With PET-OMAD-S (machine-learned potential), we obtain for monoclinic Nb2ZrVB3 (Cm) a volume of the conventional unit cell (Z = 2) of 187.2 Å³.

With DFT (PBEsol), we obtain for rhombohedral SrAl2PbO6 (R32) a volume of the conventional unit cell (hexagonal axes, 30 atoms) of 318.1 Å³ and a volume per atom of 10.60 Å³.

With rev-vdW-DF2, we obtain for rhombohedral Bi4Te3S3 (R3m) a volume of the conventional unit cell (hexagonal axes) of 908.4 Å³ and a number of formula units Z of 3.

With DFT (PBEsol), we obtain for tetragonal LiClF (I4/mmm) a volume of the conventional unit cell (Z = 4) of 173.8 Å³.

With SevenNet-l3i5 (machine-learned potential), we obtain for LiLu2NbO6 (P21/c) a volume of the conventional unit cell of 241.1 Å³ and a number of formula units Z of 2.

With AM05, we obtain for tetragonal sodium borohydride (P42/nmc) a volume of the conventional unit cell of 111.5 Å³, a number of atoms in the cell of 12 and a volume per atom of 9.290 Å³.

Calculations on Al5In3P6As2 (C2) with DFT (PBE) yield a volume of the conventional unit cell of 749.4 Å³, a number of atoms in the cell of 32 and a volume per atom of 23.42 Å³.

Calculations on orthorhombic cadmium selenate (Cmcm) with r2SCAN meta-GGA yield a volume of the conventional unit cell (24 atoms) of 343.7 Å³.

Calculations on LiLaTe2 (R-3m) with MACE-MPA-0+D3(BJ) (machine-learned potential) yield a volume of the conventional unit cell (hexagonal axes) of 359.2 Å³ and a number of formula units Z of 3.

With r2SCAN meta-GGA, we obtain for orthorhombic La2PtNi (Pmc21) a volume of the conventional unit cell of 192.5 Å³, a number of atoms in the cell of 8 and a volume per atom of 24.07 Å³.

Calculations on hexagonal NbAuAl (P63/mmc) with DFT-LDA yield a volume of the conventional unit cell (Z = 2) of 96.78 Å³ and a volume per atom of 16.13 Å³.

Calculations on zircon-type hafnium silicate with r²SCAN+rVV10 yield a volume of the conventional unit cell (24 atoms) of 257.0 Å³.

Calculations on Ni2Al (Fd-3m) with DFT (PBEsol) yield a volume of the conventional unit cell (24 atoms) of 283.0 Å³.

Calculations on rhombohedral BiSc(BO3)2 (R-3) with r²SCAN+rVV10 yield a volume of the conventional unit cell (hexagonal axes) of 339.3 Å³, a number of atoms in the cell of 30 and a volume per atom of 11.31 Å³.

With DFT (PBE), we obtain for SiSb2O7 (P63/m) a volume of the conventional unit cell (20 atoms) of 303.3 Å³ and a volume per atom of 15.17 Å³.

Calculations on monoclinic K2NbSe3 (C2/m) with r²SCAN+rVV10 yield a volume of the conventional unit cell (Z = 4) of 653.8 Å³.

With r²SCAN+rVV10, we obtain for orthorhombic NH4In4Br5 (Cmm2) a volume of the conventional unit cell (28 atoms) of 649.9 Å³ and a volume per atom of 23.21 Å³.

With r2SCAN meta-GGA, we obtain for orthorhombic CsNdZnSe3 (Cmcm) a volume of the conventional unit cell of 772.6 Å³, a number of formula units Z of 4 and a volume per atom of 32.19 Å³.

With HSE06 hybrid DFT, we obtain for WO2 (Fm-3m) a volume of the conventional unit cell of 116.3 Å³, a number of atoms in the cell of 12 and a volume per atom of 9.695 Å³.

Calculations on trigonal sulfur (P3221) with r²SCAN+D3(BJ) yield a volume of the conventional unit cell (9 atoms) of 215.8 Å³.

With r2SCAN meta-GGA, we obtain for rhombohedral In2Ga3AsSb4 (R3m) a volume of the conventional unit cell (hexagonal axes) of 901.0 Å³ and a number of formula units Z of 3.

Calculations on Ga2Al2As3P (Fmm2) with PW91 yield a volume of the conventional unit cell (32 atoms) of 735.6 Å³.

With r2SCAN meta-GGA, we obtain for tetragonal Os4Pt5 (I4/mmm) a volume of the conventional unit cell of 265.4 Å³ and a number of atoms in the cell of 18.

Calculations on trigonal SrGaAs (P3m1) with DFT (PBEsol) yield a volume of the conventional unit cell of 75.75 Å³ and a number of atoms in the cell of 3.

Calculations on orthorhombic Ca2Pt (Pnma) with r2SCAN meta-GGA yield a volume of the conventional unit cell of 311.8 Å³, a number of formula units Z of 4 and a volume per atom of 25.98 Å³.

Calculations on tetragonal WCo2Ni (P4/mmm) with DFT-LDA yield a volume of the conventional unit cell (4 atoms) of 44.08 Å³ and a volume per atom of 11.02 Å³.

Calculations on cubic CuCd3 (Pm-3m) with DFT (PBEsol) yield a volume of the conventional unit cell (4 atoms) of 71.17 Å³.

Calculations on V7Mo (P4/mmm) with r2SCAN meta-GGA yield a volume of the conventional unit cell (8 atoms) of 108.5 Å³ and a volume per atom of 13.57 Å³.

Calculations on cubic NiPd7Cu4Sn4 (P-43m) with r2SCAN meta-GGA yield a volume of the conventional unit cell of 242.6 Å³, a number of atoms in the cell of 16 and a volume per atom of 15.16 Å³.

Calculations on tetragonal Au2HgGeTe4 (I-42m) with DFT (PBEsol) yield a volume of the conventional unit cell of 495.7 Å³ and a number of atoms in the cell of 16.

With sX-LDA, we obtain for trigonal Al2TeSe (P3m1) a volume of the conventional unit cell of 215.0 Å³, a number of formula units Z of 2 and a volume per atom of 26.87 Å³.

Calculations on body-centered cubic tin with PET-OMat-S (machine-learned potential) yield a volume of the conventional unit cell (2 atoms) of 55.37 Å³.